Computed values

La₂Pt₄Ga₃P (lanthanum platinum gallium phosphide) (space group P4̄m2, tetragonal)
functional: r²SCAN
principal EFG component Vzz at the La site: -3.87 ×10²¹ V/m²
EFG asymmetry (La): 0.39
La quadrupolar coupling magnitude: 19.3 MHz
position of the highest-frequency peak in the lanthanum NQR spectrum: 4.06 MHz
principal EFG component Vzz at the P site: -2.52 ×10²¹ V/m²
EFG asymmetry (P): 0.00

Rb6AuI3Cl2 (space group C2/m)
functional: r2SCAN+rVV10
principal EFG component Vzz at the Cl site: -0.73 ×10²¹ V/m²
EFG asymmetry (Cl): 0.38
Cl quadrupolar coupling magnitude: 1.44 MHz
position of the highest-frequency peak in the chlorine NQR spectrum: 0.735 MHz

Tl₃MnIn₃Cl₈ (thallium manganese indium chloride) (space group R3̄m, rhombohedral)
functional: r2SCAN+U+rVV10
principal EFG component Vzz at the In site: 3.01 ×10²¹ V/m²
EFG asymmetry (In): 0.36
In quadrupolar coupling magnitude: 56.2 MHz
position of the highest-frequency peak in the indium NQR spectrum: 9.26 MHz

Mg₄RhGe (magnesium rhodium germanide) (space group C2/c, monoclinic)
functional: r²SCAN
principal EFG component Vzz at the Rh site: -16.0 ×10²¹ V/m²
EFG asymmetry (Rh): 0.20
principal EFG component Vzz at the Ge site: 5.37 ×10²¹ V/m²
EFG asymmetry (Ge): 0.36
Ge quadrupolar coupling magnitude: 25.4 MHz
position of the highest-frequency peak in the germanium NQR spectrum: 4.20 MHz